rev-vdW-DF2 run on orthorhombic ordered VS0.5Se1.5 (Pmn21), (001) in-plane biaxial strain of +3% finished: electron spin polarization in an energy window around EF = 18.47 %, max. atomic spin moment ms = 0.806 Bohr magnetons, E_strained − E_unstrained = 13.12 meV/atom, mean in-plane normal stress in the tension-positive convention = 3.540 GPa
DFT (r2SCAN) run on tetragonal AgCo2Cu (I4/mmm), (1 0 0) facet, 3.6 Å slab (remark: doubtful) finished: electron spin polarization in an energy window around EF = -35.48 %
SCAN run on tetragonal Co2Sn3 (P-4c2) (remark: doubtful) finished: electron spin polarization in an energy window around EF = -28.85 %, max. atomic spin moment ms = 1.045 Bohr magnetons
DFT (PBEsol) run on CePt2Al2 (P4/nmm) finished: electron spin polarization in an energy window around EF = 31.79 %, max. atomic spin moment ms = 0.472 Bohr magnetons
DFT (LDA) run on rhombohedral CrN4Nb3 (R-3m) finished: electron spin polarization in an energy window around EF = 3.56 %
MS1 run on tetragonal FePb4 (P4/mcc) finished: electron spin polarization in an energy window around EF = -9.02 %, max. atomic spin moment ms = 2.724 Bohr magnetons
r²SCAN+D3(BJ) run on Al2CuO4 spinel, Ir_Al center, 6.25% Ir-doped finished: electron spin polarization in an energy window around EF = -91.31 %, total spin moment ms of the cell = 8 Bohr magnetons, max. atomic spin moment ms = 0.648 Bohr magnetons
DFT (PBEsol) run on tetragonal Co6W (I4/mmm) finished: electron spin polarization in an energy window around EF = -55.22 %, max. atomic spin moment ms = 1.635 Bohr magnetons